LuNi3Cu2 (P6/mmm) | r2SCAN | cell volume per atom 13.3 Å3/atom